## RbMgSbS3 [No. 11]
r²SCAN+rVV10 results
E_above_hull: 84 meV per atom
cohesion energy: 3.51 eV per atom
mass per unit volume: 3.09 g/cc
ΔE_f with SOC: -1.060 eV per atom

## Rb2NaZn2F7 [No. 139]
r²SCAN results
E_above_hull: 51 meV per atom
cohesion energy: 3.76 eV per atom
mass per unit volume: 4.27 g/cc

## CrRuP [No. 62]
r²SCAN results
E_above_hull: 0.0 meV per atom
cohesion energy: 5.02 eV per atom
mass per unit volume: 7.63 g/cc

## AgMgPt2O6 [No. 65]
r²SCAN results
E_above_hull: 40 meV per atom
cohesion energy: 4.29 eV per atom
mass per unit volume: 8.92 g/cc
ΔE_f with SOC: -1.008 eV per atom

## CsCr5Se8 [No. 12]
r²SCAN results
E_above_hull: 0.0 meV per atom
cohesion energy: 3.71 eV per atom
mass per unit volume: 5.42 g/cc

## KHTeOF4 [No. 4]
r²SCAN results
E_above_hull: 0.0 meV per atom
cohesion energy: 3.66 eV per atom
mass per unit volume: 3.50 g/cc
ΔE_f with SOC: -2.176 eV per atom

## NaIn2UI6 [No. 146]
r²SCAN+U results
E_above_hull: 28 meV per atom
mass per unit volume: 4.61 g/cc

## C5H5Ag2Cl2NS [No. 14]
r²SCAN+rVV10 results
E_above_hull: 170 meV per atom
cohesion energy: 4.40 eV per atom
mass per unit volume: 3.23 g/cc